Computed values

Crystal; Space group; Theory; Result
C19H15BrO3; P-1; r2SCAN+rVV10; "mean Bader charge (C) 0.14 e; mean Bader charge (H) 0.07 e; mean Bader charge (O) -1.20 e; mean Bader charge (Br) -0.03 e"
FeRu₄Ti₅; P4/mmm; r2SCAN meta-GGA; "mean Bader charge (Ti) 1.40 e; mean Bader charge (Fe) -1.17 e; mean Bader charge (Ru) -1.46 e"
La₄NaSe₅; I4/m; r2SCAN+rVV10; "mean Bader charge (Na) 0.86 e; mean Bader charge (La) 1.62 e; mean Bader charge (Se) -1.46 e"
AuO₆RhSr₂; C2/m; r2SCAN meta-GGA; "mean Bader charge (Sr) 1.63 e; mean Bader charge (Au) 1.11 e; mean Bader charge (Rh) 1.81 e; mean Bader charge (O) -1.03 e"
BiLiPd₆; P4/mmm; r2SCAN meta-GGA; "mean Bader charge (Li) 0.87 e; mean Bader charge (Pd) -0.27 e; mean Bader charge (Bi) 0.78 e"
I₆MoO₁₈Rb₂; R3̄; r2SCAN meta-GGA; "mean Bader charge (Rb) 0.90 e; mean Bader charge (Mo) 2.42 e; mean Bader charge (I) 2.68 e; mean Bader charge (O) -1.13 e"
Cs₃F₅Zn; I4/mcm; r2SCAN meta-GGA; "mean Bader charge (Cs) 0.91 e; mean Bader charge (Zn) 1.42 e; mean Bader charge (F) -0.83 e"
Ba₂CaO₆Pd; Fm3̄m; r2SCAN meta-GGA; "mean Bader charge (Ba) 1.60 e; mean Bader charge (Ca) 1.55 e; mean Bader charge (Pd) 1.73 e; mean Bader charge (O) -1.08 e"
Th2Cd3Pb3; Pmmm; r2SCAN meta-GGA; "mean Bader charge (Th) 1.48 e; mean Bader charge (Cd) -0.34 e; mean Bader charge (Pb) -0.65 e"
Ag₃Mg₂Sr; P6/mmm; r2SCAN meta-GGA; "mean Bader charge (Sr) 1.34 e; mean Bader charge (Mg) 1.37 e; mean Bader charge (Ag) -1.36 e"
C2H4N6O2; C2/c; r2SCAN+rVV10; "mean Bader charge (C) 1.01 e; mean Bader charge (H) 0.48 e; mean Bader charge (O) -0.52 e; mean Bader charge (N) -0.49 e"
AuNdPb; P6₃/mmc; r2SCAN meta-GGA; "mean Bader charge (Nd) 1.57 e; mean Bader charge (Au) -1.05 e; mean Bader charge (Pb) -0.52 e"